Calculated properties

r2SCAN+rVV10 with HSE06 band edges predicts that P63/mmc V2AlC(0001) on P21/c As2Se3(010) (remark: this method failed a lab check: a barrier's change between two metals on one substrate) has an electron barrier of 1.52 eV and a hole barrier of 0.45 eV.

r2SCAN predicts that Fe2SeS3 [Pm] has a static dielectric constant of 20.3.